Calculated properties

When C9H4ClNO4 (P2_1/c) is calculated with r²SCAN+rVV10, the per-atom electron population of the occupied N(2p) states is 1.8, the occupied N 2p band center relative to the valence band maximum is -8.10 eV, the per-atom electron population of the occupied Cl(3p) states is 5.0 and the occupied Cl 3p band center relative to the valence band maximum is -3.47 eV.
We ran r²SCAN on Rh3Pd2Ga3 (Immm) and found that its per-atom electron population of the occupied Ga(4p) states is 2.0 and its DOS-weighted average of E − EF over occupied Ga 4p states is -4.26 eV.
When LaSb2P (Pm) is calculated with r²SCAN+rVV10, the per-atom electron population of the occupied La(5d) states is 2.0, the per-atom electron population of the occupied La(4f) states is 0.2, the DOS-weighted average of E − EF over occupied La 4f states is -1.59 eV, the per-atom electron population of the occupied Sb(5s) states is 1.6, the DOS-weighted average of E − EF over occupied Sb 5s states is -9.45 eV and the per-atom electron population of the occupied Sb(5p) states is 3.2.
When TiTaSb (I4/mmm) is calculated with r²SCAN, the per-atom electron population of the occupied Sb(5p) states is 3.7 and the DOS-weighted average of E − EF over occupied Sb 5p states is -4.00 eV.
When Y3RhB7 (Cmcm) is calculated with r²SCAN, the per-atom electron population of the occupied Y(4d) states is 2.0, the DOS-weighted average of E − EF over occupied Y 4d states is -3.32 eV, the per-atom electron population of the occupied Rh(4d) states is 7.9, the DOS-weighted average of E − EF over occupied Rh 4d states is -4.29 eV, the per-atom electron population of the occupied B(2p) states is 2.4 and the DOS-weighted average of E − EF over occupied B 2p states is -4.25 eV.
When Zn3B7O13Cl boracite is calculated with r²SCAN, the per-atom electron population of the occupied Cl(3p) states is 5.7 and the occupied Cl 3p band center relative to the valence band maximum is -2.09 eV.
When LaPtCu4 (P-6m2) is calculated with r²SCAN, the per-atom electron population of the occupied Cu(3d) states is 9.7 and the DOS-weighted average of E − EF over occupied Cu 3d states is -3.10 eV.
We ran r²SCAN on YRhIn (Pnma) and found that its per-atom electron population of the occupied Y(4d) states is 1.9, its DOS-weighted average of E − EF over occupied Y 4d states is -2.29 eV, its per-atom electron population of the occupied Rh(4d) states is 8.5, its DOS-weighted average of E − EF over occupied Rh 4d states is -2.26 eV, its per-atom electron population of the occupied In(5s) states is 1.1 and its DOS-weighted average of E − EF over occupied In 5s states is -6.15 eV.